DFT results

| formula | space group | system | method | remark | result |
|---|---|---|---|---|---|
| Eu3As2S8 | R-3c | - | r2SCAN+rVV10 | - | average net Bader charge per Eu atom 1.58 e; average net Bader charge per As atom 1.13 e; average net Bader charge per S atom -0.88 e |
| BaIn2P2 | P21/m, #11 | - | r2SCAN+rVV10 | - | Ba 5p electron count per atom (filled states) 6.0; centre of gravity of the occupied Ba 5p states with respect to the top of the valence band -13.71 eV; In 5s electron count per atom (filled states) 1.1; centre of gravity of the occupied In 5s states with respect to the top of the valence band -5.91 eV; In 5p electron count per atom (filled states) 1.9; P 3p electron count per atom (filled states) 4.2 |
| PbMn2N3 | Cmcm | - | PBEsol+DMFT | - | highest long-lived on-site d-electron moment in the paramagnetic (PM) phase 0.398 Bohr magnetons; max. d-shell μ_inst 1.976 Bohr magnetons; mass enhancement m*/m 1.450 |
| chalcopyrite CuBSe2 | I-42d, #122 | - | r2SCAN meta-GGA | - | average high-frequency dielectric constant ε_∞ 8.85 |
| MgZr4Ir5 | P4/mmm, #123 | - | r2SCAN meta-GGA | - | C_abs/V of a small sphere in water (400–700 nm) 15 μm²/μm³; C_abs/V of a small sphere in water (700–1350 nm) 5.2 μm²/μm³ |
| PtGe2 | Pnnm, #58 | - | r2SCAN meta-GGA | - | pressure coefficient of the highest-frequency mode 4.0 cm-1/GPa; Grueneisen coefficient of the highest-lying vibrational mode 1.90; minimum of −∂ln ω_i/∂ln V over modes with ω_i ≥ 50 cm-1 -0.1; K 118 GPa |
| Y4AsS3 | I4/mmm | - | HSE12s | - | computed electronic band gap 0.00 eV |
| SrNiSn3 | I4mm, #107 | Si as a dilute alloying solute | r2SCAN meta-GGA | it replaces Sn | solution energy at the solubility limit 1.01 eV; volume change ΔV -12.6 Å³ per solute atom |
| CdZnGe2P4 | I-4, #82 | (001) surface, outermost layer a half layer of P, subsurface CdGe, from the bulk band edges | HSE06 hybrid DFT | - | surface electron affinity χ 3.93 eV |
| NiCl2·2H2O | C2/m, #12 | - | r2SCAN+U+rVV10 | - | total magnetic moment per atom 0.00 μB/atom |
| K2TeCl4 | I4/mmm, #139 | - | r2SCAN+rVV10 | - | ΔE_f -1.58 eV atom⁻¹ |
| Pd2GeO6 | Pnnm | - | r2SCAN shifted to the HSE06 gap | - | computed absorption onset relative to the band gap 0.24 eV; photon energy hν at the 10 per micron onset of direct absorption 2.43 eV; coefficient of direct absorption for 589 nm light 2.7 per μm; ideal PCE at 0.5 μm absorber thickness (direct transitions only) 18.9 % |
| CaFePuO6 | P-31c, #163 | - | r2SCAN+U | - | local magnetic moment on Fe 3.96 Bohr magnetons; local magnetic moment on Pu 1.20 Bohr magnetons; local magnetic moment on O 0.05 Bohr magnetons |
| Ni2AgZn9 | P4/mmm, #123 | - | r2SCAN meta-GGA | - | average net Bader charge per Ni atom -0.29 e; average net Bader charge per Ag atom -0.37 e; average net Bader charge per Zn atom 0.11 e |
| C10H10Br2N2O3 | P-1, #2 | - | r2SCAN+rVV10 | - | C 2p electron count per atom (filled states) 2.6; centre of gravity of the occupied C 2p states with respect to the top of the valence band -5.74 eV; H 1s electron count per atom (filled states) 0.6; centre of gravity of the occupied H 1s states with respect to the top of the valence band -5.95 eV; O 2p electron count per atom (filled states) 4.5; centre of gravity of the occupied O 2p states with respect to the top of the valence band -4.08 eV |
| MnAu4Sn | P4/mmm, #123 | 119Sn Mössbauer spectroscopy | r2SCAN meta-GGA | - | Sn Mössbauer isomer shift with respect to CaSnO3 or SnO2 2.48 mm/s; tin quadrupole splitting Δ 0.51 mm/s; EFG tensor eigenvalue V_zz for Sn -6.19 ×10²¹ V/m²; Sn quadrupolar asymmetry parameter η_Q 0.00 |